Calculated properties

Formula	Space group	Theory	V/N [Å^3/atom]
KAgClF	P63mc	r2SCAN+rVV10	22.3
Mo2O5(TeO3)	P-1	r2SCAN+rVV10	13.8
K2PuO2Cl4	C2/m	r2SCAN+U	25.4
La6Al14Sn18Ge2Sb19	P-3m1	r²SCAN	32.1